Computed values

1. a-Nd$_2$O$_3$ on top of 4H-SiC: dielectric-dependent PBE0 (remark: a learned potential made the glass; 4f levels left out) calculated insulator gap 4.95 eV
2. a-Zr$_{0.8}$Nb$_{0.2}$O$_{2.1}$ on top of 4H-SiC: dielectric-dependent PBE0 (remark: a learned potential made the glass) calculated insulator gap 5.273 eV
3. a-CaZrO$_3$ on top of GaN: dielectric-dependent PBE0 (remark: a learned potential made the glass) calculated insulator gap 5.851 eV